Simulation summary

r2SCAN predicts that Cs4 P4 Si1 V1 (P4_2/m) has a crystallographic density D_x of 3.50 g/cm³, a decomposition energy (negative if stable) of 50 meV atom⁻¹ and a cohesive energy of 3.16 eV atom⁻¹.
r2SCAN predicts that Be4 Ni5 P1 (P4/m) has a crystallographic density D_x of 6.52 g/cm³, a cohesive energy of 4.59 eV atom⁻¹ and a DOS at E_F of 0.50 per eV per atom.
PBE predicts that La3 Pt2 Sn3 (Cmcm) has a crystallographic density D_x of 9.11 g/cm³, a decomposition energy (negative if stable) of 25 meV atom⁻¹, a cohesive energy of 5.14 eV atom⁻¹ and a DOS at E_F of 0.40 per eV per atom.
PBEsol predicts that Mo3Ag (Pm-3m) has a crystallographic density D_x of 10.69 g/cm³, an average nearest-neighbor distance of 2.791 Å, a lattice parameter a of 3.947 Å and an average distance from the Ag site to its 12 nearest neighbors of 2.791 Å.
r2SCAN gives Cu1 Ga3 Sc2 (I-42d) a crystallographic density D_x of 5.41 g/cm³, a decomposition energy (negative if stable) of 107 meV atom⁻¹ and a DOS at E_F of 0.09 per eV per atom.
r2SCAN predicts that Lu2 N1 Zr2 (P-3m1) has a crystallographic density D_x of 8.65 g/cm³, a decomposition energy (negative if stable) of 91 meV atom⁻¹, a cohesive energy of 5.70 eV atom⁻¹ and a DOS at E_F of 0.62 per eV per atom.
r²SCAN+D4 gives H4 O3 P2 (C2) a crystallographic density D_x of 1.81 g/cm³ and a decomposition energy (negative if stable) of 125 meV atom⁻¹.
r2SCAN gives B2 La1 N3 (Cmc2_1) a crystallographic density D_x of 4.95 g/cm³ and a cohesive energy of 6.59 eV atom⁻¹.
r2SCAN gives Rh6 Sb4 Sr1 (P-6m2) a crystallographic density D_x of 9.76 g/cm³, a cohesive energy of 4.66 eV atom⁻¹ and a DOS at E_F of 0.53 per eV per atom.
PBEsol gives Ca2 O1 S1 (P4/mmm) a crystallographic density D_x of 2.889 g/cm³, an average nearest-neighbor distance of 2.640 Å, a mean separation ⟨d⟩ between sulfur and its 6 closest neighbors of 2.641 Å and a mean separation ⟨d⟩ between oxygen and its 6 closest neighbors of 2.641 Å.
r2SCAN predicts that H6 La1 Ni2 (P6/mmm) has a crystallographic density D_x of 5.79 g/cm³, a decomposition energy (negative if stable) of -91 meV atom⁻¹, a cohesive energy of 3.49 eV atom⁻¹ and a DOS at E_F of 0.09 per eV per atom.
r²SCAN+rVV10 gives K1 Na1 Se4 Y2 (R-3m) a crystallographic density D_x of 4.30 g/cm³, a decomposition energy (negative if stable) of 1 meV atom⁻¹ and a cohesive energy of 4.72 eV atom⁻¹.
r2SCAN predicts that La3Ti2N5Cl2 (I4/mmm) has a crystallographic density D_x of 5.61 g/cm³, a decomposition energy (negative if stable) of -92 meV atom⁻¹ and a cohesive energy of 6.04 eV atom⁻¹.
r²SCAN+rVV10 predicts that cubic EuCl2 has a crystallographic density D_x of 4.52 g/cm³, a decomposition energy (negative if stable) of 24 meV atom⁻¹ and a cohesive energy of 4.49 eV atom⁻¹. Experiment gives EuCl2 (PbCl2 type, Pnma) a density of 4.9 g/cm³ (298 K, X-ray diffraction).
r²SCAN+U predicts that Li1 Ni2 O4 (R-3m) has a crystallographic density D_x of 4.78 g/cm³ and a decomposition energy (negative if stable) of 22 meV atom⁻¹.
r2SCAN gives Ag1 Ga1 Mg2 S4 (Pmn2_1) a crystallographic density D_x of 3.327 g/cm³, an average nearest-neighbor distance of 2.353 Å, a lattice parameter a of 8.074 Å, a cell length b of 6.757 Å, a c lattice constant of 6.485 Å and an average distance from the Mg site to its 4 nearest neighbors of 2.444 Å.
r2SCAN predicts that H3 Hf1 V1 (P4/nmm) has a crystallographic density D_x of 9.30 g/cm³, a decomposition energy (negative if stable) of 21 meV atom⁻¹, a cohesive energy of 4.01 eV atom⁻¹ and a DOS at E_F of 0.24 per eV per atom.
r2SCAN gives Ge1 N6 P2 Th1 (P1) a crystallographic density D_x of 6.50 g/cm³, a decomposition energy (negative if stable) of 139 meV atom⁻¹ and a cohesive energy of 5.30 eV atom⁻¹.
r²SCAN+rVV10 predicts that Al1 O3 Sc1 (P6_3/mmc) has a crystallographic density D_x of 3.87 g/cm³, a decomposition energy (negative if stable) of 25 meV atom⁻¹ and a cohesive energy of 6.92 eV atom⁻¹. In experiments on Al1 O3 Sc1 (perovskite, Pnma), the density is 4.28 g/cm³.
r2SCAN predicts that Cs2 H5 Rh1 (Cmcm) has a crystallographic density D_x of 3.38 g/cm³ and a cohesive energy of 2.56 eV atom⁻¹.
r2SCAN predicts that Al1 F4 Li1 (I4_1md) has a crystallographic density D_x of 3.22 g/cm³ and a cohesive energy of 5.07 eV atom⁻¹.
PBE gives Al1 F6 Li1 Na2 (Fm-3m) a crystallographic density D_x of 2.88 g/cm³, a decomposition energy (negative if stable) of 37 meV atom⁻¹ and a cohesive energy of 4.55 eV atom⁻¹.
r2SCAN predicts that ThOF2 (P63/mmc) has a crystallographic density D_x of 9.14 g/cm³, a decomposition energy (negative if stable) of -3 meV atom⁻¹ and a cohesive energy of 6.98 eV atom⁻¹. As measured, ThOF2 (phase not stated) has a density of 9.1 g/cm³.
vdW-DF-cx predicts that NaNO (C2/m) has a crystallographic density D_x of 2.45 g/cm³ and a decomposition energy (negative if stable) of 58 meV atom⁻¹. When NaNO (phase not stated) is measured, the density is 2.47 g/cm³.
r2SCAN predicts that Al1 K1 S2 (I4/mcm) has a crystallographic density D_x of 2.34 g/cm³.
r2SCAN predicts that Nb1 O4 Ti1 (Cmmm) has a crystallographic density D_x of 5.09 g/cm³, a decomposition energy (negative if stable) of 20 meV atom⁻¹, a cohesive energy of 6.79 eV atom⁻¹ and a DOS at E_F of 0.37 per eV per atom.
r2SCAN gives Li2 Ni1 P2 (P2_1/c) a crystallographic density D_x of 3.30 g/cm³, a decomposition energy (negative if stable) of -21 meV atom⁻¹, a cohesive energy of 3.61 eV atom⁻¹ and a DOS at E_F of 0.05 per eV per atom.
r²SCAN+rVV10 predicts that Br4 Cl1 P1 (P-43m) has a crystallographic density D_x of 3.17 g/cm³, a decomposition energy (negative if stable) of 22 meV atom⁻¹ and a cohesive energy of 2.22 eV atom⁻¹.
r²SCAN+rVV10 predicts that Cu1 Rb1 Te1 (Pnma) has a crystallographic density D_x of 4.57 g/cm³, a decomposition energy (negative if stable) of 40 meV atom⁻¹ and a cohesive energy of 3.14 eV atom⁻¹.
r2SCAN predicts that O8 Pt3 Rb2 (C2/m) has a crystallographic density D_x of 6.99 g/cm³, a decomposition energy (negative if stable) of -2 meV atom⁻¹, a cohesive energy of 4.07 eV atom⁻¹ and a DOS at E_F of 0.09 per eV per atom.
r²SCAN+U predicts that Cs1 Li1 Mn1 O3 (Pmma) has a crystallographic density D_x of 4.55 g/cm³.
r²SCAN+rVV10 gives PbSb2Te4 (R-3m) a crystallographic density D_x of 6.87 g/cm³, a decomposition energy (negative if stable) of 7 meV atom⁻¹ and a cohesive energy of 2.90 eV atom⁻¹.